DFT-r2SCAN run on RhZn2Al in I-4m2, No. 119 finished: E_hull = 86 meV/atom, E_coh = 3.49 eV per atom, DOS at the Fermi level = 0.31 per eV per atom, unrenormalized Sommerfeld coefficient γ0 = 2.96 mJ/(mol K²), ρ = 7.93 g cm⁻³
r2SCAN+rVV10 run on TiNb4Te8 in P63/mmc, No. 194 finished: E_hull = 0.0 meV/atom, E_coh = 4.64 eV per atom, DOS at the Fermi level = 0.35 per eV per atom, unrenormalized Sommerfeld coefficient γ0 = 10.8 mJ/(mol K²), ρ = 7.18 g cm⁻³, heat of formation with spin-orbit effects included = -0.626 eV per atom
DFT-r2SCAN run on NbFeGe in Pnma, No. 62 finished: E_hull = 10 meV/atom, E_coh = 5.35 eV per atom, DOS at the Fermi level = 0.47 per eV per atom, unrenormalized Sommerfeld coefficient γ0 = 3.30 mJ/(mol K²), ρ = 8.31 g cm⁻³
r2SCAN+rVV10 run on Ba2Zn2SnAs4 in C2/m finished: E_hull = 78 meV/atom, E_coh = 3.36 eV per atom, DOS at the Fermi level = 0.05 per eV per atom, unrenormalized Sommerfeld coefficient γ0 = 0.99 mJ/(mol K²), ρ = 6.00 g cm⁻³, heat of formation with spin-orbit effects included = -0.747 eV per atom
DFT-r2SCAN run on Y3Pt5Cu2 in P4/mbm, No. 127 finished: E_hull = 24 meV/atom, E_coh = 5.83 eV per atom, DOS at the Fermi level = 0.38 per eV per atom, unrenormalized Sommerfeld coefficient γ0 = 9.1 mJ/(mol K²), ρ = 12.7 g cm⁻³, heat of formation with spin-orbit effects included = -0.952 eV per atom
DFT-r2SCAN run on Ta5Nb6Au in Immm, No. 71 finished: E_hull = 31 meV/atom, E_coh = 6.85 eV per atom, DOS at the Fermi level = 0.90 per eV per atom, unrenormalized Sommerfeld coefficient γ0 = 25.4 mJ/(mol K²), ρ = 12.82 g cm⁻³, heat of formation with spin-orbit effects included = -0.041 eV per atom
DFT-r2SCAN run on La3Mn2Ga9 in Immm, No. 71 finished: E_hull = 52 meV/atom, E_coh = 3.69 eV per atom, DOS at the Fermi level = 0.28 per eV per atom, unrenormalized Sommerfeld coefficient γ0 = 9.4 mJ/(mol K²), ρ = 6.87 g cm⁻³
DFT-r2SCAN run on ScPtGaAl in C2/m finished: E_hull = 23 meV/atom, E_coh = 5.04 eV per atom, DOS at the Fermi level = 0.37 per eV per atom, unrenormalized Sommerfeld coefficient γ0 = 3.52 mJ/(mol K²), ρ = 8.19 g cm⁻³, heat of formation with spin-orbit effects included = -1.002 eV per atom
r2SCAN+U run on Ba2FeInO6 in P4/mmm finished: E_hull = 72 meV/atom, DOS at the Fermi level = 0.45 per eV per atom, unrenormalized Sommerfeld coefficient γ0 = 10.7 mJ/(mol K²), ρ = 6.54 g cm⁻³
DFT-r2SCAN run on AcAsO in Cmcm, No. 63 finished: E_hull = 0.0 meV/atom, E_coh = 5.60 eV per atom, DOS at the Fermi level = 0.18 per eV per atom, unrenormalized Sommerfeld coefficient γ0 = 1.26 mJ/(mol K²), ρ = 7.93 g cm⁻³, heat of formation with spin-orbit effects included = -2.516 eV per atom
DFT-r2SCAN run on Ru2O5 in C2/c finished: E_hull = 0.0 meV/atom, E_coh = 4.86 eV per atom, DOS at the Fermi level = 0.05 per eV per atom, unrenormalized Sommerfeld coefficient γ0 = 0.91 mJ/(mol K²), ρ = 6.33 g cm⁻³
DFT-r2SCAN run on CoAuSb2 in P-3m1 finished: E_hull = 89 meV/atom, E_coh = 3.32 eV per atom, DOS at the Fermi level = 0.51 per eV per atom, unrenormalized Sommerfeld coefficient γ0 = 4.84 mJ/(mol K²), ρ = 10.41 g cm⁻³, heat of formation with spin-orbit effects included = -0.006 eV per atom
DFT-r2SCAN run on Ta2VC3 in C2/m finished: E_hull = 45 meV/atom, E_coh = 7.85 eV per atom, DOS at the Fermi level = 0.31 per eV per atom, unrenormalized Sommerfeld coefficient γ0 = 4.38 mJ/(mol K²), ρ = 11.79 g cm⁻³, heat of formation with spin-orbit effects included = -0.612 eV per atom
DFT-r2SCAN run on Pd2BiSb in P-6m2 finished: E_hull = 12 meV/atom, E_coh = 3.61 eV per atom, DOS at the Fermi level = 0.44 per eV per atom, unrenormalized Sommerfeld coefficient γ0 = 4.12 mJ/(mol K²), ρ = 10.42 g cm⁻³, heat of formation with spin-orbit effects included = -0.324 eV per atom
r2SCAN+rVV10 run on La2YSb3 in P-3m1, No. 164 finished: E_hull = 6 meV/atom, E_coh = 5.01 eV per atom, DOS at the Fermi level = 0.10 per eV per atom, unrenormalized Sommerfeld coefficient γ0 = 1.32 mJ/(mol K²), ρ = 6.14 g cm⁻³, heat of formation with spin-orbit effects included = -1.479 eV per atom
DFT-r2SCAN run on Nb4GeB in P4/mcc, No. 124 finished: E_hull = 59 meV/atom, E_coh = 6.48 eV per atom, DOS at the Fermi level = 0.43 per eV per atom, unrenormalized Sommerfeld coefficient γ0 = 6.06 mJ/(mol K²), ρ = 8.20 g cm⁻³